monoclinic O5Sc2Sn2 (space group P21/c, no. 14) / r2SCAN+rVV10 / unit-cell volume 1068 Å³ / number of atoms in the cell 72 / volume per atom 14.83 Å³
trigonal Co8Ta3Ti (space group P3m1, no. 156) / PET-OMat-S (machine-learned potential) / unit cell volume (Z = 1) 150.3 Å³ / volume per atom 12.52 Å³
L10 iron platinum / DFT (LDA) / conventional cell volume 25.96 Å³ / number of formula units Z 1
vacancy-ordered double perovskite rubidium hexabromotitanate(IV) / DFT-PBE / unit cell volume (36 atoms) 1259 Å³
rhombohedral Hf3N4Ti (space group R-3m, no. 166) / DFT-r2SCAN / unit-cell volume (hexagonal axes, 24 atoms) 265.0 Å³
tetragonal zirconium titanate (space group P-4m2, no. 115) / SevenNet-l3i5 (machine-learned potential) / cell volume 65.60 Å³ / number of atoms in the cell 6
orthorhombic Bi2GeSe2Te2 (space group Imm2, no. 44) / DFT-PBEsol / unit cell volume (Z = 2) 421.1 Å³
hexagonal F5KMg2 (space group P-62m, no. 189) / DFT-r2SCAN / cell volume (Z = 1) 111.0 Å³
monoclinic GeOS (space group Cm, no. 8) / r2SCAN+rVV10 / cell volume 372.0 Å³ / number of formula units Z 8
tetragonal AuInMn2 (space group P4/mmm, no. 123) / DFT-PBEsol / unit cell volume (Z = 1) 64.99 Å³
Sr5(BO3)3Cl (space group C2221) / DFT-r2SCAN / cell volume (Z = 4) 1057 Å³ / volume per atom 14.68 Å³
AuCu2PS4 (space group I-42m) / DFT-r2SCAN / unit cell volume 292.4 Å³ / number of formula units Z 2
orthorhombic Ge2SiY (space group Cmcm, no. 63) / r2SCAN+rVV10 / unit cell volume 319.8 Å³ / number of formula units Z 4
tetragonal Cu2GaMnTe4 (space group I-42m, no. 121) / r2SCAN+rVV10 / cell volume V 433.4 Å³ / number of atoms in the cell 16
cubic Au2CaY (space group Fm-3m, no. 225) / DFT-PBE / unit cell volume (Z = 4) 375.8 Å³
cubic Br3PbTl (space group Pm-3m, no. 221) / PET-OMAD-S (machine-learned potential) / conventional cell volume (5 atoms) 196.1 Å³